C14H12F2O8Zn (space group C2/c) | r²SCAN+rVV10 | unit cell volume 1375 Å³ | number of formula units Z 4
tetragonal Ag2Se (silver selenide) (space group P4_2/m, no. 84) | r²SCAN | volume of the conventional unit cell 295.1 Å³ | number of formula units Z 4 | volume per atom 24.59 Å³
tetragonal TlGaTe2 (thallium gallium telluride) (space group I4/mcm, no. 140) | GGA-PBEsol | unit cell volume 471.7 Å³ | number of formula units Z 4
tetragonal Sc2Mg2Ru (space group I4/mmm, no. 139) | r²SCAN | volume of the unit cell 206.3 Å³ | number of formula units Z 2 | volume per atom 20.63 Å³
orthorhombic Rb2PtO2 (space group Immm, no. 71) | r²SCAN | conventional cell volume (Z = 2) 181.8 Å³ | volume per atom 18.18 Å³
tetragonal PbThF8 (space group I-4, no. 82) | r²SCAN+rVV10 | volume of the unit cell (20 atoms) 293.6 Å³
rhombohedral Lu6NbO12 (space group R-3, no. 148) | HISS | volume of the unit cell (hexagonal axes) 726.5 Å³ | number of formula units Z 3
BiNbO4 (space group P213) | r²SCAN | conventional cell volume 381.4 Å³ | number of formula units Z 4
ordered Hf0.5Zr0.5O2 (space group Pc, no. 7) | LDA | unit cell volume 130.2 Å³ | number of atoms in the cell 12
orthorhombic SnO2 (tin dioxide) (space group Pnma, no. 62) | HSE06 | unit cell volume (12 atoms) 139.1 Å³ | volume per atom 11.59 Å³
monoclinic CaYO2Cl (space group C2/m, no. 12) | r²SCAN | conventional cell volume (20 atoms) 378.0 Å³
monoclinic LiAsSe2 (space group Cm, no. 8) | LDA | conventional cell volume 159.0 Å³ | number of formula units Z 2
Ge3Si3N8 (space group P-6) | MACE-MPA-0 (machine-learned potential) | volume of the conventional unit cell 162.0 Å³ | number of formula units Z 1 | volume per atom 11.57 Å³
cubic MgO (magnesium oxide) (space group Fm-3m, no. 225) | optB86b-vdW | unit-cell volume 75.60 Å³ | number of formula units Z 4 | volume per atom 9.450 Å³
Mg3S2Te (space group P3m1) | LDA | unit cell volume (Z = 1) 150.5 Å³
C4H7BrINTe2 (space group Cc) | HSE06 | cell volume V 1181 Å³ | number of formula units Z 4
hexagonal Pt2B (space group P6_3/mmc, no. 194) | r²SCAN | cell volume (Z = 2) 76.68 Å³
rhombohedral CrSbO3 (space group R3c, no. 161) | r²SCAN+rVV10 | volume of the unit cell (hexagonal axes) 366.3 Å³ | number of atoms in the cell 30
monoclinic RbCu3O2 (space group C2/c, no. 15) | r²SCAN | unit cell volume (24 atoms) 492.0 Å³ | volume per atom 20.50 Å³
monoclinic Ta3W5N8 (space group C2/m, no. 12) | MACE-MPA-0 (machine-learned potential) | cell volume V 331.2 Å³ | number of atoms in the cell 32
AgIn2Bi (space group P4/mmm) | PET-OMat-S (machine-learned potential) | unit cell volume 105.6 Å³ | number of atoms in the cell 4 | volume per atom 26.41 Å³
Na3As-type sodium phosphide | PET-MAD-S 1.6 (machine-learned potential) | unit cell volume 184.6 Å³ | number of atoms in the cell 8 | volume per atom 23.07 Å³
orthorhombic Hg3Cd3STe5 (space group Pmmm, no. 47) | r²SCAN | conventional cell volume (Z = 1) 323.3 Å³ | volume per atom 26.94 Å³
orthorhombic K2AgAuS2 (space group Ama2, no. 40) | PET-OMat-S (machine-learned potential) | cell volume V 1245 Å³ | number of formula units Z 8